DFT results

crystal & symmetry & system & functional & remark & electron drift mobility in the photodiode [cm²/(V s)] & μ_p in the photodiode [cm²/(V s)] \\
\hline
Bi12GeO20 & I-4 & wavelength: 248, thickness: 2000, diameter: 50, bias: 3, gap: HSE06, bands: semilocal, permittivity: 40 & AMSET (on r2SCAN's bands) & with an input set by hand; without piezoelectric scattering & 2.2 & 1.3 \\